Simulation summary

S6Sc5 (space group C2/m)
functional: hybrid DFT (HSE06)
computed bandgap energy: 0.00 eV

KLiO2Zn (space group C2/m)
functional: GAM
computed bandgap energy: 2.59 eV

NiPtRuW (space group I-4m2)
functional: hybrid DFT (HSE06)
computed bandgap energy: 0.00 eV

orthorhombic GeSr2
functional: G0W0 with spin-orbit coupling
computed bandgap energy: 0.95 eV